DFT results

At the r²SCAN level, MgPtZn [No. 38] shows an unscreened intraband plasma energy of 5.96 eV, a minimum unscreened ħω_p over polarizations of 5.10 eV, a ħω of the lowest plasmon of 15.03 eV, a −Re(ε)/Im(ε) at a wavelength of 633 nm of 0.66, a solar absorptance of an opaque sample of 32 % and a VLT (10 nm film) of 29 %.
According to r²SCAN, CaLaPtCu [No. 38] has an unscreened intraband plasma energy of 3.71 eV, a minimum unscreened ħω_p over polarizations of 2.67 eV, a ħω of the lowest plasmon of 11.15 eV, a −Re(ε)/Im(ε) at a wavelength of 633 nm of 0.14, a solar absorptance of an opaque sample of 43 % and a VLT (10 nm film) of 38 %.
According to r²SCAN, Tc<sub>2</sub>Al [No. 139] has an unscreened intraband plasma energy of 4.95 eV, a minimum unscreened ħω_p over polarizations of 4.37 eV, a ħω of the lowest plasmon of 18.86 eV, a solar absorptance of an opaque sample of 45 %, a VLT (10 nm film) of 14 % and an energy width ΔE of the hyperbolic window of 0.00 eV.
According to r²SCAN, LaAu<sub>2</sub>Ga<sub>2</sub> [No. 139] has an unscreened intraband plasma energy of 5.40 eV, a minimum unscreened ħω_p over polarizations of 4.12 eV, a ħω of the lowest plasmon of 13.10 eV, a −Re(ε)/Im(ε) at a wavelength of 633 nm of 0.56, a solar absorptance of an opaque sample of 37 % and a VLT (10 nm film) of 30 %.
At the r²SCAN level, Y4SnGeN2 [P-6m2] shows an unscreened intraband plasma energy of 3.69 eV, a minimum unscreened ħω_p over polarizations of 1.21 eV, a ħω of the lowest plasmon of 8.27 eV, a −Re(ε)/Im(ε) at a wavelength of 633 nm of 0.19 and a solar absorptance of an opaque sample of 45 %.
At the r²SCAN level, Pt<sub>2</sub>Ag<sub>5</sub>Au<sub>5</sub> [No. 12] shows an unscreened intraband plasma energy of 5.98 eV, a minimum unscreened ħω_p over polarizations of 5.42 eV, a −Re(ε)/Im(ε) at a wavelength of 633 nm of 0.72, a solar absorptance of an opaque sample of 30 %, a VLT (10 nm film) of 33 % and an energy width ΔE of the hyperbolic window of 0.00 eV.
At the r²SCAN level, Sc<sub>5</sub>Ni<sub>4</sub>Au [No. 123] shows an unscreened intraband plasma energy of 6.04 eV, a minimum unscreened ħω_p over polarizations of 5.68 eV, a ħω of the lowest plasmon of 12.78 eV, a −Re(ε)/Im(ε) at a wavelength of 633 nm of 0.16, a solar absorptance of an opaque sample of 40 % and a VLT (10 nm film) of 50 %.
At the r²SCAN level, SrMgPt<sub>2</sub>Ga [No. 119] shows an unscreened intraband plasma energy of 5.20 eV, a minimum unscreened ħω_p over polarizations of 5.14 eV, a ħω of the lowest plasmon of 12.17 eV, a −Re(ε)/Im(ε) at a wavelength of 633 nm of 0.38, a solar absorptance of an opaque sample of 38 % and a VLT (10 nm film) of 37 %.
At the r²SCAN level, LaNi5B2 [Immm] shows an unscreened intraband plasma energy of 3.95 eV, a minimum unscreened ħω_p over polarizations of 3.25 eV, a ħω of the lowest plasmon of 15.35 eV, a −Re(ε)/Im(ε) at a wavelength of 633 nm of 0.25, a solar absorptance of an opaque sample of 38 % and a VLT (10 nm film) of 20 %.
According to r²SCAN, CaPtZnGe<sub>2</sub> [No. 119] has an unscreened intraband plasma energy of 4.94 eV, a ħω of the lowest plasmon of 14.98 eV, a solar absorptance of an opaque sample of 46 %, a VLT (10 nm film) of 34 %, an energy width ΔE of the hyperbolic window of 0.00 eV and a mean imaginary dielectric constant ε₂ due to interband transitions at wavelengths of 800 to 2500 nm of 24.
At the r²SCAN level, TaNbIrPd [Pmmm] shows an unscreened intraband plasma energy of 6.66 eV, a minimum unscreened ħω_p over polarizations of 6.51 eV, a ħω of the lowest plasmon of 13.60 eV, a −Re(ε)/Im(ε) at a wavelength of 633 nm of 0.01, a solar absorptance of an opaque sample of 35 % and a VLT (10 nm film) of 14 %.
At the r²SCAN level, CuTi<sub>3</sub>S<sub>6</sub> [No. 148] shows an unscreened intraband plasma energy of 2.37 eV, a minimum unscreened ħω_p over polarizations of 1.46 eV, a ħω of the lowest plasmon of 20.62 eV, a solar absorptance of an opaque sample of 62 %, a VLT (10 nm film) of 42 % and an energy width ΔE of the hyperbolic window of 0.05 eV.
According to r²SCAN, Ca<sub>2</sub>Rh [No. 12] has an unscreened intraband plasma energy of 3.36 eV, a minimum unscreened ħω_p over polarizations of 2.57 eV, a ħω of the lowest plasmon of 9.22 eV, a −Re(ε)/Im(ε) at a wavelength of 633 nm of 0.18, a solar absorptance of an opaque sample of 46 % and a VLT (10 nm film) of 35 %.
At the r2SCAN+rVV10 level, Y8P3Te4S [R-3m] shows an unscreened intraband plasma energy of 3.30 eV, a minimum unscreened ħω_p over polarizations of 2.21 eV, a ħω of the lowest plasmon of 1.60 eV, an energy width of the transparent range above the plasmon of 0.00 eV, a solar absorptance of an opaque sample of 59 % and a VLT (10 nm film) of 52 %.
At the r²SCAN level, Cr<sub>3</sub>Ru [No. 123] shows an unscreened intraband plasma energy of 3.68 eV, a minimum unscreened ħω_p over polarizations of 3.14 eV, a ħω of the lowest plasmon of 10.33 eV, a solar absorptance of an opaque sample of 41 %, a VLT (10 nm film) of 11 % and an energy width ΔE of the hyperbolic window of 0.00 eV.
At the r²SCAN level, ZrCoSi<sub>2</sub> [No. 71] shows an unscreened intraband plasma energy of 2.90 eV, a minimum unscreened ħω_p over polarizations of 2.64 eV, a ħω of the lowest plasmon of 19.41 eV, a solar absorptance of an opaque sample of 50 %, a VLT (10 nm film) of 22 % and an energy width ΔE of the hyperbolic window of 0.00 eV.
According to r²SCAN, HfMnGa<sub>2</sub> [No. 123] has an unscreened intraband plasma energy of 3.68 eV, a ħω of the lowest plasmon of 16.00 eV, a solar absorptance of an opaque sample of 43 %, a VLT (10 nm film) of 24 % and a mean imaginary dielectric constant ε₂ due to interband transitions at wavelengths of 800 to 2500 nm of 39.
At the r²SCAN level, YMg<sub>3</sub>Al<sub>8</sub> [No. 156] shows an unscreened intraband plasma energy of 4.41 eV, a minimum unscreened ħω_p over polarizations of 3.57 eV, a ħω of the lowest plasmon of 14.40 eV, a −Re(ε)/Im(ε) at a wavelength of 633 nm of 0.74, a solar absorptance of an opaque sample of 23 % and a VLT (10 nm film) of 13 %.
At the r2SCAN+rVV10 level, LaYPSe [R3m] shows an unscreened intraband plasma energy of 4.31 eV, a minimum unscreened ħω_p over polarizations of 3.90 eV, a ħω of the lowest plasmon of 1.64 eV, an energy width of the transparent range above the plasmon of 0.49 eV, a solar absorptance of an opaque sample of 57 % and a VLT (10 nm film) of 76 %.
According to r²SCAN, MgPd3B [C2] has an unscreened intraband plasma energy of 3.59 eV, a minimum unscreened ħω_p over polarizations of 3.06 eV, a −Re(ε)/Im(ε) at a wavelength of 633 nm of 0.25, a solar absorptance of an opaque sample of 41 %, a VLT (10 nm film) of 27 % and an energy width ΔE of the hyperbolic window of 0.00 eV.
At the r²SCAN level, Ni<sub>3</sub>Ga<sub>2</sub>S<sub>2</sub> [No. 166] shows an unscreened intraband plasma energy of 3.40 eV, a minimum unscreened ħω_p over polarizations of 3.17 eV, a ħω of the lowest plasmon of 19.58 eV, a solar absorptance of an opaque sample of 50 %, a VLT (10 nm film) of 34 % and an energy width ΔE of the hyperbolic window of 0.00 eV.
According to r²SCAN, MgRuIr2Ga4 [R-3m] has an unscreened intraband plasma energy of 4.77 eV, a minimum unscreened ħω_p over polarizations of 3.01 eV, a ħω of the lowest plasmon of 19.44 eV, a −Re(ε)/Im(ε) at a wavelength of 633 nm of 0.07, a solar absorptance of an opaque sample of 45 % and a VLT (10 nm film) of 25 %.
At the r²SCAN level, HfTiMoNi [F-43m] shows an unscreened intraband plasma energy of 3.36 eV, a ħω of the lowest plasmon of 14.67 eV, a −Re(ε)/Im(ε) at a wavelength of 633 nm of 0.17, a solar absorptance of an opaque sample of 37 %, a VLT (10 nm film) of 22 % and a mean imaginary dielectric constant ε₂ due to interband transitions at wavelengths of 800 to 2500 nm of 62.
At the r²SCAN level, Ni<sub>2</sub>CuAl [No. 139] shows an unscreened intraband plasma energy of 6.16 eV, a minimum unscreened ħω_p over polarizations of 5.11 eV, a ħω of the lowest plasmon of 16.85 eV, a −Re(ε)/Im(ε) at a wavelength of 633 nm of 0.54, a solar absorptance of an opaque sample of 36 % and a VLT (10 nm film) of 32 %.